| crystal | symmetry | method | result |
|---|---|---|---|
| zinc manganese vanadium nitride (Zn3MnVN4) | No. 1 | r2SCAN | volume of the unit cell (72 atoms) 837.4 Å³ |
| Mg3Pb4S3Se4 | No. 160 | r2SCAN | volume of the unit cell (hexagonal axes) 1018 Å³; number of atoms in the cell 42; volume per atom 24.24 Å³ |
| intermetallic PtCu | No. 65 | PET-OMat-S (machine-learned potential) | volume of the unit cell (16 atoms) 221.0 Å³ |
| orthorhombic perovskite terbium orthoferrite | - | r²SCAN+rVV10 | volume of the unit cell 223.4 Å³; number of atoms in the cell 20 |